Computed values

When YAu₃In (Pmmn, #59) is calculated with r2SCAN meta-GGA, the ΔE_hull is 73 meV atom⁻¹, the cohesive energy is 3.97 eV/atom, the density of states at the Fermi energy is 0.36 per eV per atom, the unrenormalised electronic heat capacity coefficient is 4.25 mJ/(mol K²), the mass per unit volume is 12.53 g/cm³ and the SOC-corrected formation energy is -0.623 eV/atom.